DFT results

- Y2IrPd3Ge4 in P-4m2, #115: DFT (r2SCAN) states at the Fermi level per eV per atom of its element (Y 4d) 0.73, states at the Fermi level per eV per atom of its element (Ir 5d) 0.73, states at the Fermi level per eV per atom of its element (Pd 4d) 0.26, states at the Fermi level per eV per atom of its element (Ge 4s) 0.053, states at the Fermi level per eV per atom of its element (Ge 4p) 0.34
- Mg2SbN in P63/mmc, #194: DFT (r2SCAN) states at the Fermi level per eV per atom of its element (Sb 5s) 0.035, states at the Fermi level per eV per atom of its element (Sb 5p) 0.33, states at the Fermi level per eV per atom of its element (N 2p) 0.010
- Sc3RhPt2Ga3 in P-62m, #189: DFT (r2SCAN) states at the Fermi level per eV per atom of its element (Sc 3d) 0.79, states at the Fermi level per eV per atom of its element (Rh 4d) 0.67, states at the Fermi level per eV per atom of its element (Pt 5d) 0.17, states at the Fermi level per eV per atom of its element (Ga 4s) 0.024, states at the Fermi level per eV per atom of its element (Ga 4p) 0.68
- Sc6MgMn2 in Immm, #71: DFT (r2SCAN) states at the Fermi level per eV per atom of its element (Sc 3d) 0.96, states at the Fermi level per eV per atom of its element (Mn 3d) 0.52
- LaCoRhSn2 in P4/nmm, #129: DFT (r2SCAN) states at the Fermi level per eV per atom of its element (La 5d) 0.57, states at the Fermi level per eV per atom of its element (La 4f) 0.068, states at the Fermi level per eV per atom of its element (Co 3d) 0.77, states at the Fermi level per eV per atom of its element (Rh 4d) 0.41, states at the Fermi level per eV per atom of its element (Sn 5s) 0.023, states at the Fermi level per eV per atom of its element (Sn 5p) 0.27
- Rb5F6 in C2/m, #12: DFT (r2SCAN) states at the Fermi level per eV per atom of its element (F 2p) 1.97
- La2AuAl in P4/mmm: DFT (r2SCAN) states at the Fermi level per eV per atom of its element (La 5d) 0.98, states at the Fermi level per eV per atom of its element (La 4f) 0.10, states at the Fermi level per eV per atom of its element (Au 5d) 0.12, states at the Fermi level per eV per atom of its element (Al 3p) 0.51
- Ir5BeGa4 in P4/mmm: DFT (r2SCAN) states at the Fermi level per eV per atom of its element (Ir 5d) 0.19, states at the Fermi level per eV per atom of its element (Ga 4s) 0.029, states at the Fermi level per eV per atom of its element (Ga 4p) 0.050
- MoRh4Pt4 in P1, #1: DFT (r2SCAN) states at the Fermi level per eV per atom of its element (Mo 4d) 0.59, states at the Fermi level per eV per atom of its element (Rh 4d) 1.29, states at the Fermi level per eV per atom of its element (Pt 5d) 0.78
- BaZr2F11 in Ibam, #72: DFT (r2SCAN) states at the Fermi level per eV per atom of its element (Ba 5d) 0.024, states at the Fermi level per eV per atom of its element (Zr 4d) 0.006, states at the Fermi level per eV per atom of its element (F 2p) 0.95
- Mg2Ni12P7 in P-6, #174: DFT (r2SCAN) states at the Fermi level per eV per atom of its element (Ni 3d) 0.72, states at the Fermi level per eV per atom of its element (P 3p) 0.50
- La2Ni9Si in Cmmm: DFT (r2SCAN) states at the Fermi level per eV per atom of its element (La 5d) 0.30, states at the Fermi level per eV per atom of its element (La 4f) 0.047, states at the Fermi level per eV per atom of its element (Ni 3d) 0.70, states at the Fermi level per eV per atom of its element (Si 3p) 0.37
- Mg5Ni6Al in Immm, #71: DFT (r2SCAN) states at the Fermi level per eV per atom of its element (Ni 3d) 0.36, states at the Fermi level per eV per atom of its element (Al 3p) 0.37
- LaMnGe3 in Cmmm, #65: DFT (r2SCAN) states at the Fermi level per eV per atom of its element (La 5d) 0.49, states at the Fermi level per eV per atom of its element (La 4f) 0.11, states at the Fermi level per eV per atom of its element (Mn 3d) 0.58, states at the Fermi level per eV per atom of its element (Ge 4s) 0.045, states at the Fermi level per eV per atom of its element (Ge 4p) 0.20
- Y3CuGa2 in Pnma, #62: DFT (r2SCAN) states at the Fermi level per eV per atom of its element (Y 4d) 0.77, states at the Fermi level per eV per atom of its element (Cu 3d) 0.14, states at the Fermi level per eV per atom of its element (Ga 4s) 0.013, states at the Fermi level per eV per atom of its element (Ga 4p) 0.64
- CaIr2Zn5 in Immm, #71: DFT (r2SCAN) states at the Fermi level per eV per atom of its element (Ca 3d) 0.33, states at the Fermi level per eV per atom of its element (Ir 5d) 0.39, states at the Fermi level per eV per atom of its element (Zn 3d) 0.010